orthorhombic La2SnS5 (lanthanum tin sulfide) (Pbam, No. 55)
functional: DFT (r2SCAN)
highest mode slope: 4.2 cm-1/GPa
highest mode Gruneisen parameter: 0.98
least Gruneisen parameter of modes from 50 cm-1: 0.7
bulk modulus: 77 GPa